| Compound | Symmetry | Case | Functional | Remark | Result |
|---|---|---|---|---|---|
| alpha-dicalcium silicate hydrate (Ca2SiO3(OH)2) | - | (001) facet, terminated by Ca over O, from the bulk band edges | DFT-r2SCAN | - | surface EA 0.66 eV |
| K5PS | P4/mmm | - | DFT-PBEsol | - | volume 31.0 Å^3/atom |
| C5H15NO6P2 | P-1 | - | DFT-HSE06 | - | theoretical smallest direct band-gap energy Eg,dir 8.04 eV; theoretical E_gap with SO coupling 7.97 eV |
| KTlPbSe2 | C2/m | - | r2SCAN+rVV10 | - | 3p orbital population per K atom (occupied states) 6.0; occupied K 3p band center relative to the valence band maximum -14.31 eV; 6s orbital population per Tl atom (occupied states) 1.8; occupied Tl 6s band center relative to the valence band maximum -5.24 eV; 6p orbital population per Tl atom (occupied states) 1.1; 6s orbital population per Pb atom (occupied states) 1.9 |
| SrNi4O8 | R-3m | start: r²SCAN | G0W0 from r2SCAN | - | CBM spin splitting (G0W0, r²SCAN starting point) 0.00 eV; VBM spin splitting from G0W0 with an r2SCAN starting point 0.00 eV |
| RaEuAgS3 | C2/m | - | r2SCAN+rVV10 | - | spontaneous magnetization 0.45 T; spin polarization at EF 90 % |
| ordered ZnTe0.8S0.2 | Imm2 | F-for-S substitution | r2SCAN+rVV10 with HSE06 band edges | - | (+/−) CTL above the VBM 1.06 eV; (+/−) CTL below the CBM 0.90 eV |
| Ag2O3 | Fdd2 | - | DFT-r2SCAN | - | NN Ag–O separation 1.96 Å |
| AuSn | Pnma | (100) surface, 13.0 Å film | HISS | doubtful | electronic density of states near the Fermi level (within about 0.2 eV) 0.317 states/eV per atom |
| ScZrZn2 | P4/mmm | - | DFT-r2SCAN | - | resistivity ρ at 300 K 42.6 uOhm cm |
| CdSbS2Cl | Pnma | Te-for-Sb substitution | r2SCAN with HSE06 band edges | - | (+/0) CTL above the VBM 1.57 eV; (+/0) CTL below the CBM 0.84 eV; (0/−) CTL above the VBM 1.58 eV; (0/−) CTL below the CBM 0.82 eV |
| BaAu4Bi2 | I4/mmm | - | r2SCAN+rVV10 | - | first-neighbor distance r(Au–Au) 2.78 Å; NN Au–Bi separation 3.14 Å; NN Ba–Au separation 3.30 Å |